DFT results

With DFT-r2SCAN, we obtain for Mo₂PaO₈ (#8) a site-projected magnetic moment of Pa of 0.11 Bohr magnetons. With AFQMC on cohesion (against r2SCAN), we obtain for BiAl(BO3)2 (C2) an AFQMC correction to E_coh of -0.05 eV atom⁻¹. Calculations on Al₂Cu₂TeS₃ (#5) with DFT-r2SCAN yield a magnitude of e²qQ/h at the Al site of 1.30 MHz, a position of the highest-frequency peak in the aluminum NQR spectrum of 0.356 MHz, a Vzz(Te) of -16.8 ×10²¹ V/m² and a ηQ(Te) of 0.85. With DFT-r2SCAN, we obtain for TaCs₃O₄ (#44) an enthalpy of formation of -2.4 eV atom⁻¹. Calculations on Hg₂AgBS₄ (#31) with r2SCAN with spin–orbit coupling (remark: The undoped crystal's own electrons and holes change the coefficient by 10 μV/K or more up to 10¹⁸ per cm³ at 900 K, and the second set's often at heavier doping and lower temperature too. Those values hang on the gap, and on giving electrons and holes the same relaxation time. r2SCAN usually makes a gap too narrow. HSE06 gives these bands a gap of 1.63 eV) yield a Seebeck coefficient Sa of the undoped material at 600 K of -674 μV/K, a Seebeck coefficient Sa of the undoped material at 900 K of -465 μV/K, a thermoelectric power of the undoped crystal parallel to the b axis at 600 K of -579 μV/K, a thermoelectric power of the undoped crystal parallel to the b axis at 900 K of -415 μV/K, a Seebeck coefficient along c at zero doping and T = 600 K of -693 μV/K and a Seebeck coefficient along c at zero doping and T = 900 K of -471 μV/K. Calculations on InPt₄La₂Si₃ (#115) (biaxial ε∥ = +1%, (001) plane) with DFT-r2SCAN yield a mean atomic volume of 19 Å^3/atom. Calculations on MgGaRhO4 (Imma) with DFT-r2SCAN yield an average phonon frequency of the Mg atoms of 353 1/cm, an average phonon frequency of the Ga atoms of 244 1/cm, an average phonon frequency of the Rh atoms of 263 1/cm and an average phonon frequency of the O atoms of 494 1/cm. With DFT-r2SCAN, we obtain for ZnAgTa₂ (#35) a shear modulus of 48.4 GPa, a modulus of elasticity of 131 GPa, a Poisson's ratio σ of 0.35, a theoretical density of 13.2 g/cc, a bulk modulus of 147 GPa and a universal anisotropy factor AU of 2.0. With DFT-r2SCAN, we obtain for CuHf₂B₂ (#65) an orbital-resolved DOS at EF for Hf 5d (eV⁻¹ per Hf atom) of 0.58, an orbital-resolved DOS at EF for Cu 3d (eV⁻¹ per Cu atom) of 0.17 and an orbital-resolved DOS at EF for B 2p (eV⁻¹ per B atom) of 0.12. With DFT-r2SCAN, we obtain for Ni₆NaGe₄ (#187) (remark: −2.26 eV on another face) a CO adsorption energy (r2SCAN) of -1.94 eV. Calculations on Ru₅V₂Si (#55) with DFT-r2SCAN (remark: metallic, and in good metals electrons carry most of the heat) yield a ratio of bulk modulus to shear modulus of 1.96, a vl of 6.96 km/s, a transverse elastic wave velocity vt of 3.83 km/s, a mean acoustic wave velocity of 4.27 km/s, a Debye temperature of 539 K and a κ_min of 1.5 W m-1 K-1. Calculations on VSe₂O₆ (#103) with r2SCAN+U yield a net magnetization of 0.047 T. Calculations on Sc₈As₄PS₃ (#166) with DFT-r2SCAN yield a Vzz(P) of -0.36 ×10²¹ V/m², a ηQ(P) of 0.00, a Vzz(S) of -0.76 ×10²¹ V/m², a ηQ(S) of 0.89, a magnitude of e²qQ/h at the S site of 1.28 MHz and a position of the highest-frequency peak in the sulfur NQR spectrum of 0.720 MHz. Calculations on the Wᵢ defect in 2H-tungsten diselenide with r2SCAN+rVV10 with HSE06 band edges yield a trap level Et − Ev (−2/−1) of 1.25 eV and a trap depth Ec − Et (−2/−1) of 0.25 eV. With r2SCAN+rVV10, we obtain for RbCsGeSe₂S (#12) a Vzz(Cs) of 4.66 ×10²¹ V/m², a ηQ(Cs) of 0.41, a magnitude of e²qQ/h at the Cs site of 0.387 MHz, a position of the highest-frequency peak in the cesium NQR spectrum of 0.081 MHz, a Vzz(Rb) of 3.01 ×10²¹ V/m² and a ηQ(Rb) of 0.45. With DFT-r2SCAN, we obtain for Zn₂CdS₃ (#36) a lowest Γ-point phonon frequency excluding acoustic modes (imaginary reported as negative) of 43.36 1/cm, an average lattice thermal conductivity at 300 K of 10.29 W m-1 K-1 and a lattice thermal conductivity (κxx + κyy + κzz)/3 at 300 K with one isotope per element of 10.76 W m-1 K-1. With DFT-r2SCAN, we obtain for Rh₂Mg₂Ge (#127) a Vzz(Ge) of 16.8 ×10²¹ V/m², a ηQ(Ge) of 0.00, a magnitude of e²qQ/h at the Ge site of 79.7 MHz and a position of the highest-frequency peak in the germanium NQR spectrum of 13.3 MHz. With r2SCAN+rVV10 with HSE06 band edges, we obtain for Fe on Er's site in CsErCdTe3 (Cmcm) (in the growth that favours it most) a formation energy (EF = Eg/2) of 0.84 eV. Calculations on a two-dimensional crystal of BiAlSe (#11) (1 layer thick) with rVV10 yield a cleavage energy Ecl of 0.3 J m-2. Calculations on CrWV₂ (#71) with DFT-r2SCAN yield a D(EF) of 0.97 per eV per atom. Calculations on Sr3Cu2Fe2O5S2 (I4/mmm) with DFT-r2SCAN yield a magnetization M of 0.0 μB/atom. Calculations on BiIrZr (#216) (temp. 600 K) with DFT-r2SCAN yield a median mean free path of heat-carrying phonons of 34 nm, a v_median of heat-carrying phonons of 2.2 km/s and a thermal-conductivity-weighted median phonon lifetime of 13 ps. With DFT-r2SCAN, we obtain for C14 Laves phase Au₂K (#194) a bulk modulus of 62 GPa. With r2SCAN+U+rVV10, we obtain for Mn₂CaI₆ (#162) a Neel temperature of 5.6 K, a mean-field transition temperature TMF of 11 K, a TCW of 6.0 K, an energy span of the magnon dispersion of 2.4 meV, a speed of the fastest magnons of 0.28 km/s and a slowest magnon speed of 0.12 km/s.